First-principles data

| Formula | Symmetry | System | Theory | Remark | Result |
|---|---|---|---|---|---|
| Sc6FeCu5 | Immm | - | r2SCAN | - | resistivity times mean free path along worst axis 15.9 ×10⁻¹⁶ Ω m² |
| Ni2InSnO6 | R3 | - | r2SCAN+U | - | mean Bader basin volume (Ni) 8.3 Å³; mean Bader basin volume (In) 11.7 Å³; mean Bader basin volume (Sn) 10.3 Å³; mean Bader basin volume (O) 11.8 Å³ |
| Rb2Li14Pb3O14 | Immm | Va_Pb center, 4i site, fractional coordinates 0, 0, 0.23, growth regime where this defect forms most readily | r2SCAN with HSE06 band edges | - | formation energy with Fermi level in mid gap 5.49 eV |
| YAgSnSe3 | Cmcm | - | HSE06 | - | theoretical least direct gap 2.19 eV; theoretical band gap with spin-orbit coupling 1.41 eV; theoretical least direct gap with spin-orbit coupling 2.10 eV |
| CaB2C2 | I4/mcm | electron transport | r2SCAN+SOC | The undoped crystal's own electrons and holes change the coefficient by 10 μV/K or more up to 10¹⁸ per cm³ at 600 K and up to 10¹⁹ at 900 K, and the second set's often at heavier doping and lower temperature too. Those values hang on the gap, and on giving electrons and holes the same relaxation time. r2SCAN usually makes a gap too narrow. HSE06 gives these bands a gap of 0.98 eV | Seebeck coefficient at 900 K (doping 1e+18 per cm³) -71 μV/K; Seebeck coefficient at 900 K (doping 1e+19 per cm³) -367 μV/K; Seebeck coefficient at 900 K (doping 1e+20 per cm³) -265 μV/K; Seebeck coefficient at 900 K (doping 1e+21 per cm³) -115 μV/K |
| magnesium thioaluminate | Pnma | Va_S center, 8d: 0.16, 0.5, 0.24 | HSE06 | - | transition level above valence band (+2/0) 2.37 eV; transition level below conduction band (+2/0) 1.69 eV; transition level above valence band (0/-1) 3.89 eV; transition level below conduction band (0/-1) 0.18 eV |
| BaCu6Ge2S8 | Pbcm | Va_Ge center, Wyckoff position 4c at (0.01, 0.25, 0) | r2SCAN with HSE06 band edges | - | relaxation energy (hole capture at charge -2) 0.11 eV; emission width at 300 K (hole capture at charge -2) 0.18 eV |
| AgZnAlO3 | P1 | - | r2SCAN | - | magnetic moment 0.00 μB/atom |
| Mg5Ag4Ga4 | I4/m | - | r2SCAN | - | interband ε2 (3 eV) 6.9; interband ε2 (5 eV) 1.4 |
| LaEu2SnN | P4/mmm | - | r2SCAN+rVV10 | - | sizes of spin moments (with spin-orbit coupling, Eu) 6.58 μB; sizes of spin moments (with spin-orbit coupling, N) 0.17 μB; net spin moment (with spin-orbit coupling) 13.94 μB per formula unit |
| Zr2Ta6Rh | Immm | - | r2SCAN | - | density of states within about 0.4 eV of the Fermi level 1.043 states/eV per atom; energy of mixing from Zr8Rh and Ta8Rh in the I4/mmm structure 114.1 meV/atom |
| KNiCr4S8 | C2/m | (40-1) surface | r2SCAN | - | work function 5.32 eV |
| SrAgCu2 | R-3m | - | PBEsol | - | volume 21.1 Å³/atom |
| BaPd4B | Pnma | - | r2SCAN | - | electron phonon coupling lambda 0.18; three lowest branches share of lambda 11 %; superconducting temperature 0.00 K; superconducting temperature anisotropic 0.00 K; Sommerfeld coefficient with phonon enhancement 3.8 mJ/(K² mol of formula units); states of both spins at Fermi level 0.23 per eV per atom |
| ordered Mg0.75Zn0.25S | Pmn2_1 | temperature: 300 | Boltzmann equation in r2SCAN+rVV10 | - | mean lattice thermal conductivity at 300 K by the Boltzmann equation in r2SCAN 13.53 W/(m K); lattice thermal conductivity in its worst direction at 300 K by the Boltzmann equation in r2SCAN 12.15 W/(m K); ratio of the best direction's lattice thermal conductivity to the worst's at 300 K by the Boltzmann equation in r2SCAN 1.19; mean width of the phonons, as a share of their frequency, at 300 K by the Boltzmann equation in r2SCAN 0.84 %; share of the lattice thermal conductivity that is tunnelling between modes at 300 K by the Boltzmann equation in r2SCAN 1.47 % |
| Hf3Ni4Ge2Si2 | Immm | - | r2SCAN | - | formation energy -0.81 eV/atom |
| TlScSnCl6 | P312 | - | r2SCAN+rVV10 | - | mean Bader charge (Tl) 0.79 e; mean Bader charge (Sc) 2.01 e; mean Bader charge (Sn) 1.37 e; mean Bader charge (Cl) -0.70 e |
| Nb2Se9 | P-1 | - | HSE06+SOC | - | undoped conductivity over relaxation time (900 K) 0.0013 ×10¹⁸ per Ω m s |
| C8H5NO3 | P21/c | - | r2SCAN+rVV10 shifted to the HSE06 gap | - | onset of direct absorption at 1 per μm 2.83 eV; theoretical onset above band gap 0.03 eV; onset of direct absorption at 10 per μm 2.96 eV; direct absorption at 589 nm 0.00 per μm; efficiency of an ideal solar cell 0.5 μm thick by direct absorption 6.1 % |
| K4AuO4 | I4/m | - | r2SCAN | - | electron effective mass 18.00 m_e |
| Ti6CoAl2 | P-62m | - | r2SCAN | - | elastic constant (C11) 207 GPa; elastic constant (C12) 99.0 GPa; elastic constant (C13) 73.8 GPa; elastic constant (C33) 203 GPa; elastic constant (C44) 70.4 GPa |
| Na2CdUSe4 | P2/m | - | r2SCAN+rVV10 | - | magnetisation 0.12 T |
| CsCuHfSe3 | Cmcm | elements: metals | r2SCAN | - | energy of the cheapest swap of two unlike atoms 1.98 eV |
| Al3BC | P6_3/mmc | - | r2SCAN | - | gap slope with pressure 2.5 meV/GPa; theoretical gap slope with log volume -0.38 eV; hydrostatic bulk modulus 153 GPa |